First-principles data

Compound & Method & Remark & Valence offset (film less substrate) [eV] & Conduction offset (film less substrate) [eV] & measured \\
\hline
tetragonal InGaP$_{2}$(100) [zincblende (110)] on a cubic Ge(110) substrate & r2SCAN+rVV10 with dielectric-dependent hybrid r2SCAN band edges & not checked against measurements & -0.96 & 0.32 & - \\
cubic CdSe(110) on a 2H-AgAlO$_{2}$(10-10) substrate & r2SCAN+rVV10 with HSE06 band edges & - & 0.83 & -0.65 & - \\
cubic GaP(110) on a monoclinic NdNbO$_{4}$(010) substrate & r2SCAN+rVV10 with HSE06 band edges & 4f levels left out & 3.28 & 0.31 & - \\
zircon-type TbVO$_{4}$(110) on an orthorhombic AlInN$_{2}$(100) [wurtzite (11-20)] substrate & r2SCAN+rVV10 with HSE06 band edges & 4f levels left out & -2.77 & -0.83 & - \\
tetragonal LaOCl(001) on an orthorhombic Sr$_{2}$PdO$_{3}$(001) substrate & r2SCAN+rVV10 with HSE06 band edges & - & -3.64 & -0.07 & - \\
I-42d ZnGeAs2(110) on F-43m ZnSe(110) & r2SCAN+rVV10 & not checked against measurements & 0.89 & -0.29 & - \\
cubic LaAlO$_{3}$(110) on an orthorhombic Sb$_{2}$S$_{3}$(101) substrate & r2SCAN+rVV10 with HSE06 band edges & - & -1.66 & 1.42 & - \\
monoclinic HfSe$_{3}$(101) on a tetragonal Pr$_{2}$O$_{2}$Te(101) substrate & r2SCAN+rVV10 with HSE06 band edges & 4f levels left out & -0.20 & -1.62 & - \\
Pnma Sb2S3(100) on Fm-3m Mg2Si(110), fit 2 & r2SCAN+rVV10 with HSE06 band edges & - & -0.604 & 0.643 & - \\
zircon-type ZrSiO$_{4}$(100) on a benitoite-type BaTiSi$_{3}$O$_{9}$(0001) substrate & r2SCAN+rVV10 with HSE06 band edges & - & -1.06 & 0.36 & - \\
rock-salt CdO(100) on an orthorhombic InI(010) substrate & r2SCAN+rVV10 with HSE06 band edges & - & -1.30 & -1.84 & - \\
tetragonal InGaSb$_{2}$(100) [zincblende (110)] on a chalcopyrite AgInTe$_{2}$(110) substrate & hybrid DFT (HSE06) & not checked against measurements & 0.52 & -0.17 & - \\
Cmc21 Al4CO4(110) on Fd-3m Ge(111) & r2SCAN+rVV10 with HSE06 band edges & - & -2.55 & 1.99 & - \\
rhombohedral KLaO$_{2}$(10-14) on a tetragonal Sr$_{2}$TiO$_{4}$(001) substrate & r2SCAN+rVV10 with HSE06 band edges & - & -0.0464 & 1.55 & - \\
C2/m Ga2O3(100) on Fm-3m MgO(100) & r2SCAN+rVV10 with HSE06 band edges & this method missed its lab check & -0.53 & -3.05 & - \\
P-43m Cu3NbSe4(110) on I-42d CdSiAs2(110) & r2SCAN+rVV10 with HSE06 band edges & - & -0.24 & 0.46 & - \\
cubic SrN$_{2}$O$_{6}$(100) on a cubic AlAs(100) substrate & r2SCAN+rVV10 with HSE06 band edges & - & -4.40 & -0.597 & - \\
tetragonal AlInP$_{2}$(100) [zincblende (110)] on a cubic SiGe(110) substrate & r2SCAN+rVV10 & not checked against measurements & -0.96 & 0.16 & - \\
orthorhombic ScAlN$_{2}$(010) [wurtzite (10-10)] on an orthorhombic BaZnF$_{4}$(010) substrate & r2SCAN+rVV10 with HSE06 band edges & - & 4.71 & 1.76 & - \\
cubic Xe(100) on an orthorhombic ScAlN$_{2}$(010) [wurtzite (10-10)] substrate, lattice match 2 & r2SCAN+rVV10 with HSE06 band edges & - & -4.15 & -1.39 & - \\
orthorhombic BaNb$_{2}$O$_{6}$(001) on a rhombohedral LaCuO$_{2}$(01-12) substrate & r2SCAN+rVV10 with HSE06 band edges & - & -1.32 & -0.80 & - \\
trigonal SrSb$_{2}$O$_{6}$(11-20) on a cubic SrMnO$_{3}$(111) substrate & r2SCAN+rVV10 with HSE06 band edges & - & -1.05 & 1.85 & - \\
Fm-3m K2PtCl6(110) on P42/mnm SnO2(110) & r2SCAN+rVV10 with HSE06 band edges & - & 0.776 & 0.848 & - \\
F-43m BAs(111)A on P-3m1 Pr2O3(0001), fit 2 & r2SCAN+rVV10 with HSE06 band edges & 4f levels left out & 2.62 & -0.819 & - \\
C-type Lu$_{2}$O$_{3}$(110) on a cubic CsCl(110) substrate & r2SCAN+rVV10 with HSE06 band edges & - & 1.23 & 0.354 & - \\
trigonal BaMg$_{2}$As$_{2}$(0001) on a tetragonal AgAlS$_{2}$(110) substrate & r2SCAN+rVV10 with HSE06 band edges & - & 0.933 & -0.685 & - \\
cubic LiBr(100) on an orthorhombic SiS$_{2}$(010) substrate, lattice match 2 & r2SCAN+rVV10 with HSE06 band edges & - & 0.380 & 2.64 & - \\
tetragonal InGaP$_{2}$(001) [zincblende (100)] on a tetragonal CdSnP$_{2}$(100) substrate, lattice match 4 & r2SCAN+rVV10 with HSE06 band edges & not checked against measurements & -0.02 & 0.56 & - \\
P-4m2 InGaSb2(001) [zincblende (100)] on I-4 ZnGa2Te4(001) & r2SCAN+rVV10 with HSE06 band edges & - & 1.22 & -0.21 & - \\
P-31m SrSb2O6(11-20) on P21/m TiS3(10-1) & r2SCAN+rVV10 with HSE06 band edges & - & -3.40 & 0.37 & - \\
cubic Ge(110) on a cubic InSb(110) substrate & r2SCAN+rVV10 with HSE06 band edges & - & 0.41 & 0.99 & the interface of Ge with InSb: valence band offset = 0 eV (in size, Ge overlayer on InSb substrate, photoemission), conduction band offset = 0.5 eV (in size, (110) face, amorphous Ge overlayer, photoemission) \\
monoclinic TaON(111) on an orthorhombic Li$_{2}$PdO$_{2}$(001) substrate & r2SCAN+rVV10 with HSE06 band edges & - & -0.121 & -0.290 & - \\